Computed values

half-Heusler NbIrSn by PBEsol, quasi-harmonic to first order, at constant pressure → heat capacity at constant pressure at 300 K by PBEsol 71.4 J/(mol K)
beta-ZrSi (#63) by PBEsol, quasi-harmonic to first order, at constant pressure → heat capacity at constant pressure at 300 K by PBEsol 44.4 J/(mol K)
LaNbO4 (#141) by PBEsol, quasi-harmonic to first order, at constant pressure → heat capacity at constant pressure at 300 K by PBEsol 118.8 J/(mol K)
Cs2NbPb2Sn3 (#63) by PBEsol, quasi-harmonic to first order, at constant pressure → heat capacity at constant pressure at 300 K by PBEsol 202.4 J/(mol K)